{"compound": "Sn3Ge5", "space_group": "P-1", "method": "r2SCAN meta-GGA", "volume of the conventional unit cell [Å³]": 436.0, "number of atoms in the cell": 16}